Calculated properties

formula, symmetry, theory, result, expt.
Ag2CdS4Si, I-42m, DFT-r2SCAN, powder SHG coefficient 5.88 pm/V; largest nonlinear optical coefficient d with fundamental and second harmonic polarised in the same direction 8.03 pm/V; Miller's delta 0.051 pm/V, -
Ge2La3O14SbZn3, P321, DFT-r2SCAN, powder SHG coefficient 1.85 pm/V; largest nonlinear optical coefficient d with fundamental and second harmonic polarised in the same direction 2.69 pm/V; Miller's delta 0.091 pm/V, -
6H-SeZn, P63mc, DFT-r2SCAN, powder SHG coefficient 13.6 pm/V; largest nonlinear optical coefficient d with fundamental and second harmonic polarised in the same direction 25.8 pm/V; Miller's delta 0.088 pm/V, -
CuGaSSe, I212121, DFT-r2SCAN, powder SHG coefficient 27.4 pm/V; largest nonlinear optical coefficient d with fundamental and second harmonic polarised in the same direction 37.5 pm/V; Miller's delta 0.069 pm/V, -
Ba3MoO8Ti, R3m, DFT-r2SCAN, powder SHG coefficient 1.82 pm/V; largest nonlinear optical coefficient d with fundamental and second harmonic polarised in the same direction 2.10 pm/V; Miller's delta 0.098 pm/V, -
Ag2GeHgS4, Pc, DFT-r2SCAN, powder SHG coefficient 40.7 pm/V; largest nonlinear optical coefficient d with fundamental and second harmonic polarised in the same direction 71.3 pm/V; Miller's delta 0.160 pm/V, -
zincblende GaP, F-43m, DFT-r2SCAN, powder SHG coefficient 35.6 pm/V; largest nonlinear optical coefficient d with fundamental and second harmonic polarised in the same direction 48.6 pm/V; optical index n 3.06; Miller's delta 0.061 pm/V, refractive index 3.32
Bi3GaO6, Cmc21, DFT-r2SCAN, powder SHG coefficient 5.35 pm/V; largest nonlinear optical coefficient d with fundamental and second harmonic polarised in the same direction 6.35 pm/V; Miller's delta 0.054 pm/V, -
LaP2, Cc, DFT-r2SCAN, powder SHG coefficient 73.9 pm/V; largest nonlinear optical coefficient d with fundamental and second harmonic polarised in the same direction 125 pm/V; Miller's delta 0.038 pm/V, -
Ca2O9Rb2Si3, Pc, DFT-r2SCAN, powder SHG coefficient 0.51 pm/V; largest nonlinear optical coefficient d with fundamental and second harmonic polarised in the same direction 0.81 pm/V; Miller's delta 0.154 pm/V, -
HfOSe, P213, DFT-r2SCAN, powder SHG coefficient 22.2 pm/V; largest nonlinear optical coefficient d with fundamental and second harmonic polarised in the same direction 30.4 pm/V; optical index n 2.749; Miller's delta 0.079 pm/V, -
AsBaCuS4, I-4, DFT-r2SCAN, powder SHG coefficient 96.4 pm/V; largest nonlinear optical coefficient d with fundamental and second harmonic polarised in the same direction 132 pm/V; Miller's delta 0.620 pm/V, -
CdIn2Se4, P-42m, DFT-r2SCAN, powder SHG coefficient 32.4 pm/V; largest nonlinear optical coefficient d with fundamental and second harmonic polarised in the same direction 44.2 pm/V; Miller's delta 0.176 pm/V, -
RbMgPO4·6H2O, Pmn21, DFT-r2SCAN, powder SHG coefficient 0.52 pm/V; largest nonlinear optical coefficient d with fundamental and second harmonic polarised in the same direction 0.84 pm/V; Miller's delta 0.256 pm/V, -